crystal; space group; case; functional; remark; result
Cs4MgCd2BeAu4Te8; C222; -; r2SCANh; -; "calculated SOC-corrected band gap 2.59 eV; mass density 5.93 g cm⁻³; decomposition energy ΔE_d (compound minus competing phases) 22 meV atom⁻¹"
Ru2ZrHf3; P4/mmm; -; r2SCAN meta-GGA; -; "CIELAB lightness L* 79; redness (a*) 1; CIELAB b* 3; chroma (C*_ab) 3"
Sr3Si5; Cmcm; -; r2SCAN meta-GGA; -; "elastic modulus c11 89.5 GPa; elastic modulus c12 26.0 GPa; elastic modulus c13 23.5 GPa; elastic modulus c22 80.4 GPa; elastic modulus c23 23.4 GPa; elastic modulus c33 110 GPa"
Np2LiKCl8; P-1; -; r2SCAN+rVV10 shifted to the HSE06 gap; -; "n(0) 1.73; high-frequency dielectric constant 2.99; refractive index at 589 nm 1.77; long-wavelength birefringence 0.110; birefringence Δn at 589 nm 0.137; Abbe value 26"
AlCoHf; P-62m; -; r2SCAN meta-GGA; -; density of electronic states at ε_F 0.58 per eV per atom
Na4HgAs2; R-3m; at 300 K; r2SCAN+rVV10; -; "phononic part of the thermal conductivity for heat flow along the crystallographic a axis 2.0 W/m-K; lattice thermal conductivity κ_l in the b direction 2.0 W/m-K; lattice thermal conductivity along the c axis 1.7 W/m-K"
PaAc2Rb3Te6; C2/m; -; r2SCAN+rVV10; -; "Fermi-level DOS projected onto Ac 6d orbitals (per eV per Ac atom) 0.60; Fermi-level DOS projected onto Ac 5f orbitals (per eV per Ac atom) 0.032; Fermi-level DOS projected onto Pa 6d orbitals (per eV per Pa atom) 0.44; Fermi-level DOS projected onto Pa 5f orbitals (per eV per Pa atom) 3.23; Fermi-level DOS projected onto Te 5s orbitals (per eV per Te atom) 0.004; Fermi-level DOS projected onto Te 5p orbitals (per eV per Te atom) 0.049"
K2NiO2; I4/mmm; (001) surface, ending in K over O, from the bulk band edges; HSE06 hybrid DFT; -; surface IP 4.37 eV
o-zirconium ruthenium phosphide; -; (100) facet, Zr-terminated, with Ru beneath; r2SCAN meta-GGA; -; mean of the two principal surface stresses (tension positive) -0.4 N/m
BiAgCaSr; F-43m; holes; r2SCAN + spin-orbit coupling; The undoped crystal's own electrons and holes change the coefficient by 10 μV/K or more up to 10¹⁹ per cm³ at 300 K, up to 10²⁰ at 600 K and up to 10²⁰ at 900 K, and the second set's often at heavier doping and lower temperature too. Those values, of which some even have their sign reversed, hang on the gap, and on giving electrons and holes the same relaxation time. r2SCAN usually makes a gap too narrow. HSE06 gives these bands a gap of 0.05 eV; "S at carrier concentration 1e+18 cm⁻³ and T = 300 K -50 uV/K; S at carrier concentration 1e+19 cm⁻³ and T = 300 K 49 uV/K; S at carrier concentration 1e+20 cm⁻³ and T = 300 K 93 uV/K; S at carrier concentration 1e+21 cm⁻³ and T = 300 K 36 uV/K"
Ni6Sb; P4/mmm; neutral Ni vacancy (site 2 of 3), 28-atom cell; GGA-PBEsol; -; "N(E) within ~0.4 eV of E_F 1.326 states/eV per atom; electron spin polarization in an energy window around E_F -31.64 %; net magnetic moment of the simulation cell (spin only) 7.362 Bohr magnetons; largest local magnetic moment (spin contribution) 0.639 Bohr magnetons"
MnGdGe2O7; Cmme; neutral Ar interstitial, 44-atom simulation cell, with respect to the elemental phases; GGA-PBEsol; -; formation energy 5.17 eV
La2(HPO3)3·H2O; C2/c; -; HSE06 hybrid DFT; -; calculated band-gap energy 7.24 eV
YScAg4; Cmmm; -; r2SCAN meta-GGA; -; "Y-site V_zz 2.05 ×10²¹ V/m²; η_Q(Y) 0.02; Sc-site V_zz -0.24 ×10²¹ V/m²; η_Q(Sc) 0.84; Sc quadrupolar coupling magnitude 1.26 MHz; maximum scandium nuclear quadrupole resonance (NQR) frequency 0.250 MHz"
C12H12ClFN2O3; P-1; -; r2SCAN+rVV10; -; "average QTAIM charge of C 0.38 e; average QTAIM charge of H 0.11 e; average QTAIM charge of O -1.18 e; average QTAIM charge of N -0.70 e; average QTAIM charge of Cl -0.30 e; average QTAIM charge of F -0.69 e"
Bi3InS6; R3m; -; r2SCAN and r2SCAN+rVV10; -; ω_LO,max 279 cm-1